## orthorhombic Cu4Au3Zn4 (#71)
r2SCAN results
compression modulus: 141 GPa

## CrTe2 (P63/mmc)
r²SCAN+rVV10 results
unsigned on-site spin magnetic moment (Cr, w/ SOC): 2.81 Bohr magnetons

## monoclinic C11H12N2O (#4)
r²SCAN+rVV10 results
atomic volume: 9 Å³/atom

## trigonal Ru3Co2Ni (#156)
HSE06 results
magnetization M: 0.9 Bohr magnetons per atom